First-principles data

## rutile TiO₂, +5.4% shear deformation between [110] and [001]
r2SCAN+D3(BJ)-ATM results
lowest Γ-point phonon frequency excluding acoustic modes (imaginary reported as negative): -83.68 cm⁻¹
mean high-frequency relative permittivity: 7.018
n_avg (long-wavelength limit, mean over directions): 2.649
measured: unstrained TiO2 (rutile, P42/mnm): electronic permittivity = 7.3 (square of refractive index), refractive index = 2.903 (at 589 nm, higher of two principal indices)

## Sr₂BN₂Br in R3̄m, no. 166
DFT-r2SCAN results
average electron effective mass: 0.41 mₑ

## orthorhombic AlDyO₃, hole carriers
DFT-HSE06 results
thermoelectric power at 600 K and a carrier density of 1e+18 cm⁻³: 794 μV K⁻¹
thermoelectric power at 600 K and a carrier density of 1e+19 cm⁻³: 596 μV K⁻¹
thermoelectric power at 600 K and a carrier density of 1e+20 cm⁻³: 400 μV K⁻¹
thermoelectric power at 600 K and a carrier density of 1e+21 cm⁻³: 214 μV K⁻¹

## ordered In₀.₈Ga₀.₂N in P2₁, no. 4
DFT-r2SCAN results
ε∞ (r2SCAN): 8.82